{"compound": "AlVO4", "space_group": "Cmcm", "method": "DFT-PBEsol", "⟨ε∞⟩": 4.142, "average linear thermal expansion coefficient at room temperature [10⁻⁶/K]": 5.733, "Grüneisen parameter at room temperature": 0.712, "isobaric heat capacity at room temperature [J/(mol K)]": 103.20, "entropy at 298.15 K [J/(mol K)]": 85.20, "direction-averaged n(0)": 2.035}
{"compound": "Sr4H3F5", "space_group": "P-43m", "method": "DFT-PBEsol", "⟨ε∞⟩": 2.690, "average linear thermal expansion coefficient at room temperature [10⁻⁶/K]": 17.00, "Grüneisen parameter at room temperature": 1.524, "isobaric heat capacity at room temperature [J/(mol K)]": 234.5, "entropy at 298.15 K [J/(mol K)]": 278.6, "direction-averaged n(0)": 1.640}
{"compound": "InYSi2O7", "space_group": "C2", "method": "DFT-PBEsol", "⟨ε∞⟩": 3.380, "average linear thermal expansion coefficient at room temperature [10⁻⁶/K]": 1.778, "Grüneisen parameter at room temperature": 0.331, "isobaric heat capacity at room temperature [J/(mol K)]": 190.0, "entropy at 298.15 K [J/(mol K)]": 188.1, "direction-averaged n(0)": 1.838}
{"compound": "Be6Te5O", "space_group": "P31m", "method": "DFT-PBEsol", "⟨ε∞⟩": 8.153, "average linear thermal expansion coefficient at room temperature [10⁻⁶/K]": 8.108, "Grüneisen parameter at room temperature": 0.986, "isobaric heat capacity at room temperature [J/(mol K)]": 241.8, "entropy at 298.15 K [J/(mol K)]": 287.5, "direction-averaged n(0)": 2.855}
{"compound": "Si2Se3S", "space_group": "C2", "method": "DFT-PBEsol", "⟨ε∞⟩": 6.491, "average linear thermal expansion coefficient at room temperature [10⁻⁶/K]": 10.84, "Grüneisen parameter at room temperature": 0.495, "isobaric heat capacity at room temperature [J/(mol K)]": 131.58, "entropy at 298.15 K [J/(mol K)]": 185.40, "direction-averaged n(0)": 2.548}
{"compound": "Sr2H3F", "space_group": "Pn-3m", "method": "DFT-PBEsol", "⟨ε∞⟩": 3.473, "average linear thermal expansion coefficient at room temperature [10⁻⁶/K]": 14.85, "Grüneisen parameter at room temperature": 1.265, "isobaric heat capacity at room temperature [J/(mol K)]": 96.84, "entropy at 298.15 K [J/(mol K)]": 113.22, "direction-averaged n(0)": 1.864}